* SSeTi [R3̄m]: rVV10 unit-cell volume (hexagonal axes) 384.8 Å³, number of formula units Z 6, volume per atom 21.38 Å³